Simulation summary

Within r2SCAN, ZnPd5Se (space group P4/mmm, No. 123) is found to have a plasma energy ħω_p along a of 2.6 eV and a c-axis plasma frequency of 3.6 eV.
Within PBEsol + spin-orbit coupling, InPtTh (space group P-62m, No. 189) is found to have a plasma energy ħω_p of 2.6 eV, an rms Fermi velocity of 0.35 ×10⁶ m/s, a spin-summed density of states at the Fermi energy of 0.51 per eV per atom, an electron–phonon coupling constant λ of 0.38, an electron-phonon coupling parameter for transport of 0.40 and a phonon energy ħω where cumulative λtr(ω) reaches λtr/2 of 9.3 meV.
Ru3PrB2 (space group P6/mmm, No. 191) was studied in r2SCAN, where its plasma energy ħω_p along a equals 4.1 eV and its c-axis plasma frequency equals 5.3 eV.
Within r2SCAN, hafnium tin carbide MAX phase is found to have a plasma energy ħω_p of 5.3 eV, an rms Fermi velocity of 0.69 ×10⁶ m/s, a spin-summed density of states at the Fermi energy of 0.39 per eV per atom, an electron–phonon coupling constant λ of 0.41, an electron-phonon coupling parameter for transport of 0.42 and a phonon energy ħω where cumulative λtr(ω) reaches λtr/2 of 16 meV.
Within r2SCAN, B2 RuZr (space group Pm-3m, No. 221) is found to have a plasma energy ħω_p of 4.8 eV, an rms Fermi velocity of 0.80 ×10⁶ m/s, a spin-summed density of states at the Fermi energy of 0.24 per eV per atom, an electron–phonon coupling constant λ of 0.16, an electron-phonon coupling parameter for transport of 0.15 and a phonon energy ħω where cumulative λtr(ω) reaches λtr/2 of 22 meV.
Ru4Y3Si12 (space group Cmce, No. 64) was studied in PBEsol, where its plasma energy ħω_p equals 1.9 eV, its rms Fermi velocity equals 0.31 ×10⁶ m/s, its spin-summed density of states at the Fermi energy equals 0.23 per eV per atom, its electron–phonon coupling constant λ equals 0.49, its electron-phonon coupling parameter for transport equals 0.49 and its phonon energy ħω where cumulative λtr(ω) reaches λtr/2 equals 22 meV.
Within PBEsol + spin-orbit coupling, Au4ZrMg2Y (space group P4/mmm, No. 123) is found to have a plasma energy ħω_p along a of 4.9 eV and a c-axis plasma frequency of 4.9 eV.
alpha-ThSi2-type LaSi2 (space group I41/amd) was studied in r2SCAN, where its plasma energy ħω_p equals 5.0 eV, its rms Fermi velocity equals 0.68 ×10⁶ m/s, its spin-summed density of states at the Fermi energy equals 0.45 per eV per atom, its electron–phonon coupling constant λ equals 0.53, its electron-phonon coupling parameter for transport equals 0.52 and its phonon energy ħω where cumulative λtr(ω) reaches λtr/2 equals 22 meV.
C40 TaSi2 (space group P6422) was studied in r2SCAN, where its plasma energy ħω_p equals 3.7 eV, its rms Fermi velocity equals 0.50 ×10⁶ m/s, its spin-summed density of states at the Fermi energy equals 0.30 per eV per atom, its electron–phonon coupling constant λ equals 0.38, its electron-phonon coupling parameter for transport equals 0.36 and its phonon energy ħω where cumulative λtr(ω) reaches λtr/2 equals 20 meV. As measured, it has a plasma energy of 2.6 eV (optical).
Within PBEsol + spin-orbit coupling, IrLaSi (space group P213, No. 198) is found to have a plasma energy ħω_p of 2.2 eV, an rms Fermi velocity of 0.33 ×10⁶ m/s, a spin-summed density of states at the Fermi energy of 0.35 per eV per atom, an electron–phonon coupling constant λ of 0.38, an electron-phonon coupling parameter for transport of 0.37 and a phonon energy ħω where cumulative λtr(ω) reaches λtr/2 of 9.1 meV.
Within r2SCAN, Ir2Mg4GeSi (space group P-6m2, No. 187) is found to have a plasma energy ħω_p of 5.1 eV, an rms Fermi velocity of 0.90 ×10⁶ m/s, a logarithmic moment ωln of the Eliashberg function of 18 meV, a coupling-weighted RMS phonon energy of 25 meV, a λ⟨(ħω)²⟩ of 150 meV² and a λ-weighted median phonon energy of 16 meV.
ordered Hf0.5Ti0.5N (space group R-3m, No. 166) was studied in r2SCAN, where its plasma energy ħω_p equals 7.1 eV, its rms Fermi velocity equals 0.72 ×10⁶ m/s, its logarithmic moment ωln of the Eliashberg function equals 27 meV, its coupling-weighted RMS phonon energy equals 37 meV, its λ⟨(ħω)²⟩ equals 1100 meV² and its λ-weighted median phonon energy equals 25 meV.
Nb3B2 (space group P4/mbm, No. 127) was studied in r2SCAN, where its plasma energy ħω_p equals 4.7 eV, its rms Fermi velocity equals 0.63 ×10⁶ m/s, its spin-summed density of states at the Fermi energy equals 0.27 per eV per atom, its electron–phonon coupling constant λ equals 0.21, its electron-phonon coupling parameter for transport equals 0.20 and its phonon energy ħω where cumulative λtr(ω) reaches λtr/2 equals 29 meV.
Within r2SCAN, Nb3Ge2 (space group P4/mbm, No. 127) is found to have a plasma energy ħω_p of 3.7 eV, an rms Fermi velocity of 0.37 ×10⁶ m/s, a spin-summed density of states at the Fermi energy of 0.66 per eV per atom, an electron–phonon coupling constant λ of 0.89, an electron-phonon coupling parameter for transport of 0.88 and a phonon energy ħω where cumulative λtr(ω) reaches λtr/2 of 16 meV.
Within r2SCAN, AlCu (space group Pnma, No. 62) is found to have a plasma energy ħω_p along a of 7.2 eV, a plasma energy ħω_p in the b direction of 6.8 eV and a c-axis plasma frequency of 6.8 eV.
BaSi (space group Cmcm) was studied in r2SCAN, where its plasma energy ħω_p along a equals 1.3 eV, its plasma energy ħω_p in the b direction equals 1.1 eV and its c-axis plasma frequency equals 2.4 eV.
ZnPdSc (space group Cmcm, No. 63) was studied in r2SCAN, where its plasma energy ħω_p equals 4.9 eV, its rms Fermi velocity equals 0.55 ×10⁶ m/s, its spin-summed density of states at the Fermi energy equals 0.51 per eV per atom, its electron–phonon coupling constant λ equals 0.35, its electron-phonon coupling parameter for transport equals 0.35 and its phonon energy ħω where cumulative λtr(ω) reaches λtr/2 equals 14 meV.
NiNdSi2 (space group Cmcm, No. 63) was studied in r2SCAN, where its plasma energy ħω_p equals 4.7 eV, its rms Fermi velocity equals 0.59 ×10⁶ m/s, its spin-summed density of states at the Fermi energy equals 0.41 per eV per atom, its electron–phonon coupling constant λ equals 0.39, its electron-phonon coupling parameter for transport equals 0.40 and its phonon energy ħω where cumulative λtr(ω) reaches λtr/2 equals 20 meV.
Within r2SCAN, Dy4Sb3 (space group I-43d, No. 220) is found to have a plasma energy ħω_p of 2.4 eV, an rms Fermi velocity of 0.25 ×10⁶ m/s, a logarithmic moment ωln of the Eliashberg function of 9.7 meV, a coupling-weighted RMS phonon energy of 11 meV, a λ⟨(ħω)²⟩ of 72 meV² and a λ-weighted median phonon energy of 9.7 meV.
Within r2SCAN, Sn6NiTm2 (space group Cmmm, No. 65) is found to have a plasma energy ħω_p of 4.7 eV, an rms Fermi velocity of 0.81 ×10⁶ m/s, a logarithmic moment ωln of the Eliashberg function of 12 meV, a coupling-weighted RMS phonon energy of 14 meV, a λ⟨(ħω)²⟩ of 57 meV² and a λ-weighted median phonon energy of 13 meV.